First-principles data

Crystal	Space group	Method	Remark	Result
WTeBr9	P21/m	r²SCAN+U+rVV10	-	Néel point 13 K; mean-field estimate of the ordering temperature 23 K; paramagnetic Curie temperature θp 9.9 K; bandwidth of spin-wave excitations 20 meV; maximum magnon propagation speed 4.4 km s⁻¹; minimum spin-wave velocity 1.9 km s⁻¹
InHfRuO6	P42nm	r²SCAN	-	Néel point 48 K; mean-field estimate of the ordering temperature 81 K; paramagnetic Curie temperature θp -113 K; bandwidth of spin-wave excitations 16 meV; maximum magnon propagation speed 7.8 km s⁻¹; minimum spin-wave velocity 2.6 km s⁻¹
Fr2NiCl4	I4/mmm	r²SCAN+U+rVV10	-	Néel point 121 K; mean-field estimate of the ordering temperature 298 K; paramagnetic Curie temperature θp -315 K; bandwidth of spin-wave excitations 77 meV; maximum magnon propagation speed 41 km s⁻¹
Sc7Sn	Fm-3m	r²SCAN	With all its spins parallel, the crystal lies 3.4 meV per spin above this order in r2SCAN, which is far less than in the model. So its spins don't follow the model, and none of these values can be relied on	Néel point 225 K; mean-field estimate of the ordering temperature 295 K; paramagnetic Curie temperature θp 49 K; bandwidth of spin-wave excitations 172 meV; maximum magnon propagation speed 30 km s⁻¹
CaCuV2O7	P2/c	r²SCAN+U	-	Néel point 1.7 K; mean-field estimate of the ordering temperature 12 K; paramagnetic Curie temperature θp -5.0 K; bandwidth of spin-wave excitations 6.5 meV; maximum magnon propagation speed 1.3 km s⁻¹; minimum spin-wave velocity 0.11 km s⁻¹